When TaGaAl (space group Cmcm, #63) is calculated with r2SCAN, the mean Bader basin volume (Ta) is 18.1 Å³, the mean Bader basin volume (Ga) is 16.4 Å³ and the mean Bader basin volume (Al) is 13.6 Å³.
When HfTi2SiO8 (space group Imm2, #44) (in the unit cell of HfTi2GeO8) is calculated with HSE06, the mean distance to the nearest neighbour is 1.882 Å and the mean distance from the Si site to its 6 nearest neighbours is 1.844 Å.
When Rb2SrCaCl6 (space group P2_1/c, #14) is calculated with r2SCAN+rVV10, the quadrupole coupling size (Sr) is 4.01 MHz, the highest NQR line (Sr) is 0.645 MHz, the field gradient Vzz (Ca) is 0.28 ×10²¹ V/m², the field gradient's asymmetry (Ca) is 0.55, the quadrupole coupling size (Ca) is 0.276 MHz and the highest NQR line (Ca) is 0.057 MHz.
When an aluminum dopant on a boron site in LaIr4B4 (space group P4_2/n, #86) (1/16 substitution) is calculated with HSE06, the substitution energy is 0.44 eV.
We ran LDA on AgSn2Te3 (space group Immm, #71) (+3% uniaxial deformation along [010], cell otherwise fixed) (remark: without LO-TO splitting) and found that its highest zone-center phonon frequency is 122 cm-1.
We ran r2SCAN on GaAl2C (space group P6_3/mmc, #194) and found that its formation energy is -0.05 eV/atom.
When CaAgZn (space group C2/m, #12) is calculated with r2SCAN, the field gradient Vzz (Ca) is 0.34 ×10²¹ V/m², the field gradient's asymmetry (Ca) is 0.28, the quadrupole coupling size (Ca) is 0.340 MHz, the highest NQR line (Ca) is 0.072 MHz, the field gradient Vzz (Ag) is 3.38 ×10²¹ V/m² and the field gradient's asymmetry (Ag) is 0.37.
When the complex formed by a carbon dopant on a gallium site and an aluminum dopant on a gallium site in wurtzite GaN (space group P6_3mc, #186) is calculated with r2SCAN, the transition level above valence band (+2/+1) is -0.24 eV.